First-principles data

MgSi2 (R-3m) by r²SCAN → ρ_ab (phonon-limited, 300 K) 43.88 μΩ·cm, phonon-induced electrical resistivity in the c direction at room temperature 21.37 μΩ·cm, e-ph coupling constant 0.614, mean free path of electrons at room temperature 6.213 nm
Bi₂MgHfO₆ (bismuth magnesium hafnium oxide) (#146), electrons by r2SCAN + spin-orbit coupling → S at carrier concentration 1e+18 cm⁻³ and T = 300 K -552 μV/K, S at carrier concentration 1e+19 cm⁻³ and T = 300 K -356 μV/K, S at carrier concentration 1e+20 cm⁻³ and T = 300 K -172 μV/K, S at carrier concentration 1e+21 cm⁻³ and T = 300 K -49 μV/K
SnTaVS₆ (tin tantalum vanadium sulfide) (#149) by HSE12s → maximum spin magnetic moment on a single atom 1.815 μB
Fe3O2F2 (Pmma) by r2SCAN+U → net magnetic moment μ 0.00 μB/atom
zircon-type YbAsO₄ by HSE (remark: 4f levels left out) → calculated smallest direct gap 5.982 eV
W(110) on Pt-ended PtCoO2(0001) (delafossite structure) by r2SCAN+rVV10 (remark: this method failed its lab check) → W_sep 7.05 J/m2, metal–substrate work of adhesion W_a (not exceeding 2σ_metal) 7.05 J/m2, Young's contact angle 37 degrees
La8GeSe3S4 (R-3m), (10-11) surface, ending in 4 La over GeSeS2 by r2SCAN+rVV10 → WF 3.36 eV
intermetallic La₄Pt₃Sn (#25) by r²SCAN → Sn 5s electron count per atom (filled states) 1.3, barycentre of the filled part of the Sn 5s band referenced to the Fermi energy -7.26 eV, Sn 5p electron count per atom (filled states) 2.8, barycentre of the filled part of the Sn 5p band referenced to the Fermi energy -1.86 eV
α-PtTi, (001) plane strained biaxially by +1% by MACE-MPA-0 (machine-learned potential) → strain energy 2.885 meV per atom, ⟨σ_∥⟩ (tension positive) 2.886 GPa
NaCuC₂ (sodium copper carbide) (#123), ε_[100] = +1%, uniaxial by r²SCAN (remark: without LO-TO splitting) → highest phonon wavenumber at q = 0 (without LO–TO splitting) 2000 1/cm
wurtzite AlN, Al-site Ca adjacent to Al-site Li (CaAl–LiAl) by r²SCAN (remark: the host may rearrange around Ca_Al–Li_Al(+2)) → complex binding energy for Ca_{Al} (q = +1) + Li_{Al} (q = +1) → (Ca_{Al}-Li_{Al}) (q = +2) (positive = bound) 0.33 eV
intermetallic TiVCr₄ (#216) by r²SCAN → formation energy per atom 0.14 eV atom⁻¹
Sc2O2S (P-3m1), electrons by HSE06 + spin-orbit coupling → S at carrier concentration 1e+18 cm⁻³ and T = 300 K -518 μV/K, S at carrier concentration 1e+19 cm⁻³ and T = 300 K -322 μV/K, S at carrier concentration 1e+20 cm⁻³ and T = 300 K -142 μV/K, S at carrier concentration 1e+21 cm⁻³ and T = 300 K -38 μV/K
titanium monoboride (210) grown on TaNi₃(010) by r2SCAN+rVV10 → W_sep 5.53 J/m2, shortest film–substrate distance 1.89 angstrom, Φ(film) − Φ(substrate) -0.48 eV
Mn₀.₂₅Cd₀.₇₅Se (#186), random alloy by r2SCAN+rVV10 → calculated density 5.35 g/cm^3, relative volume deviation from Vegard's law 0.1 %
intermetallic YScAl (#107) by r²SCAN → nearest-neighbour bond length d(Sc–Al) 2.97 angstrom, nearest-neighbour bond length d(Y–Al) 3.15 angstrom